According to r2SCAN+rVV10, BaPdSe2 [No. 63] has an average phonon frequency of the Ba atoms of 75 1/cm, an average phonon frequency of the Pd atoms of 140 1/cm and an average phonon frequency of the Se atoms of 137 1/cm. At the r²SCAN level, InGa2F9 [No. 150] shows an average phonon frequency of the In atoms of 184 1/cm, an average phonon frequency of the Ga atoms of 261 1/cm and an average phonon frequency of the F atoms of 319 1/cm. At the r²SCAN level, CaZn7O8 [No. 156] shows an average phonon frequency of the Ca atoms of 248 1/cm, an average phonon frequency of the Zn atoms of 182 1/cm and an average phonon frequency of the O atoms of 436 1/cm. At the r2SCAN+rVV10 level, Rb2AgCdBr5 [No. 36] shows an average phonon frequency of the Rb atoms of 75 1/cm, an average phonon frequency of the Ag atoms of 68 1/cm, an average phonon frequency of the Cd atoms of 87 1/cm and an average phonon frequency of the Br atoms of 95 1/cm. According to r²SCAN, LaBiO4 [P21/c] has an average phonon frequency of the La atoms of 133 1/cm, an average phonon frequency of the Bi atoms of 154 1/cm and an average phonon frequency of the O atoms of 375 1/cm. According to r2SCAN+rVV10, Ba3Zn2P4 [No. 12] has an average phonon frequency of the Ba atoms of 90 1/cm, an average phonon frequency of the Zn atoms of 132 1/cm and an average phonon frequency of the P atoms of 224 1/cm. At the r2SCAN+rVV10 level, Cs3GaSe3 [No. 14] shows an average phonon frequency of the Cs atoms of 55 1/cm, an average phonon frequency of the Ga atoms of 174 1/cm and an average phonon frequency of the Se atoms of 117 1/cm. According to r²SCAN, CdGeAsP [No. 9] has an average phonon frequency of the Cd atoms of 100 1/cm, an average phonon frequency of the Ge atoms of 188 1/cm, an average phonon frequency of the As atoms of 175 1/cm and an average phonon frequency of the P atoms of 292 1/cm. At the r²SCAN level, SrMnAsF [No. 129] shows an average phonon frequency of the Sr atoms of 126 1/cm, an average phonon frequency of the Mn atoms of 176 1/cm, an average phonon frequency of the As atoms of 154 1/cm and an average phonon frequency of the F atoms of 251 1/cm. According to r²SCAN, ScCu2 [No. 139] has an average phonon frequency of the Sc atoms of 223 1/cm and an average phonon frequency of the Cu atoms of 132 1/cm. At the r2SCAN+rVV10 level, Ba3Al2As4 [No. 62] shows an average phonon frequency of the Ba atoms of 81 1/cm, an average phonon frequency of the Al atoms of 275 1/cm and an average phonon frequency of the As atoms of 141 1/cm. At the r2SCAN+rVV10 level, Ba4In2Te2S5 [P4/mbm] shows an average phonon frequency of the Ba atoms of 85 1/cm, an average phonon frequency of the In atoms of 127 1/cm, an average phonon frequency of the Te atoms of 96 1/cm and an average phonon frequency of the S atoms of 200 1/cm.